Calculated properties

SiSeS (space group Cmmm, No. 65), Si-site Fe
functional: r2SCAN+rVV10 with HSE06 band edges
remark: further charges may be stable
no-phonon line energy for electron trapping by the defect in charge state 0: 1.98 eV
relaxation energy E_rel (electron capture, initial charge 0): 0.40 eV
average phonon energy ⟨ħω⟩ for electron trapping at a defect of charge 0: 36 meV
S (Huang–Rhys, lower bound) for e⁻ capture at q = 0: 11.2
classical electron capture barrier for charge state 0: 1.54 eV
vertical emission energy for radiative electron capture by the 0 state: 1.57 eV

LaV2O6(IO3) (space group Pbcm, No. 57), La-site Zr
functional: r2SCAN with HSE06 band edges
zero-phonon line for hole capture in charge state 0: 2.89 eV
Franck-Condon shift d_FC for capture of a hole by a center of charge 0: 0.60 eV
average phonon energy ⟨ħω⟩ for hole trapping at a defect of charge 0: 77 meV
lower bound to the Huang-Rhys S factor for hole capture at a centre in charge state 0: 7.7
classical hole capture barrier from the configuration coordinate diagram (initial charge 0): 2.19 eV
PL band maximum ħω_max for radiative capture of a VBM hole in charge state 0: 2.29 eV

β-ZnP2 (space group P21/c), Si on P's site, site 4e at 0.08 0.74 0.89
functional: r2SCAN with HSE06 band edges
zero-phonon line for hole capture in charge state -1: 0.93 eV
Franck-Condon shift d_FC for capture of a hole by a center of charge -1: 0.13 eV
average phonon energy ⟨ħω⟩ for hole trapping at a defect of charge -1: 33 meV
PL band maximum ħω_max for radiative capture of a VBM hole in charge state -1: 0.79 eV

lead uranate (PbUO4) (space group Pbcm, No. 57), H interstitial defect
functional: r2SCAN with HSE06 band edges
zero-phonon line for hole capture in charge state 0: 1.75 eV
Franck-Condon shift d_FC for capture of a hole by a center of charge 0: 0.79 eV
average phonon energy ⟨ħω⟩ for hole trapping at a defect of charge 0: 80 meV
lower bound to the Huang-Rhys S factor for hole capture at a centre in charge state 0: 10.0
classical hole capture barrier from the configuration coordinate diagram (initial charge 0): 0.29 eV
PL band maximum ħω_max for radiative capture of a VBM hole in charge state 0: 0.96 eV

ZrCuSiAs-type LaZnAsO, Zn-site Ni
functional: r2SCAN with HSE06 band edges
no-phonon line energy for electron trapping by the defect in charge state 0: 0.71 eV
relaxation energy E_rel (electron capture, initial charge 0): 0.22 eV
average phonon energy ⟨ħω⟩ for electron trapping at a defect of charge 0: 21 meV
S (Huang–Rhys, lower bound) for e⁻ capture at q = 0: 10.7
classical electron capture barrier for charge state 0: 0.26 eV
vertical emission energy for radiative electron capture by the 0 state: 0.49 eV

Cs3ZnH5 (space group I4/mcm, No. 140), Cu interstitial defect
functional: r2SCAN with HSE06 band edges
zero-phonon line for hole capture in charge state 0: 2.86 eV
Franck-Condon shift d_FC for capture of a hole by a center of charge 0: 1.41 eV
average phonon energy ⟨ħω⟩ for hole trapping at a defect of charge 0: 60 meV
classical hole capture barrier from the configuration coordinate diagram (initial charge 0): 0.37 eV
PL band maximum ħω_max for radiative capture of a VBM hole in charge state 0: 1.45 eV
full width at half maximum of the emission band at room temperature for hole capture at charge 0: 0.75 eV

CaFe2O4-type magnesium aluminate, O-site vacancy, 4c lattice site at (0.09, 0.25, 0.57) in reduced coordinates
functional: r2SCAN with HSE06 band edges
remark: further charges may be stable
zero-phonon line for hole capture in charge state +1: 4.24 eV
Franck-Condon shift d_FC for capture of a hole by a center of charge +1: 1.86 eV
average phonon energy ⟨ħω⟩ for hole trapping at a defect of charge +1: 69 meV
lower bound to the Huang-Rhys S factor for hole capture at a centre in charge state +1: 27.0
classical hole capture barrier from the configuration coordinate diagram (initial charge +1): 0.76 eV
PL band maximum ħω_max for radiative capture of a VBM hole in charge state +1: 2.38 eV

baddeleyite-type hafnium oxide, Hf-site Sn
functional: r2SCAN with HSE06 band edges
remark: further charges may be stable
zero-phonon line for hole capture in charge state -2: 4.19 eV
Franck-Condon shift d_FC for capture of a hole by a center of charge -2: 0.98 eV
average phonon energy ⟨ħω⟩ for hole trapping at a defect of charge -2: 65 meV
lower bound to the Huang-Rhys S factor for hole capture at a centre in charge state -2: 15.2
classical hole capture barrier from the configuration coordinate diagram (initial charge -2): 2.62 eV
PL band maximum ħω_max for radiative capture of a VBM hole in charge state -2: 3.21 eV